Calculated properties

YPd$_{5}$As in P4/mmm by a learned potential, harmonic, at constant volume, without any electrons' part, on a structure that the potential relaxed and DFT didn't -> MLIP harmonic C$_{V}$(298 K) 166.6 J/(mol K)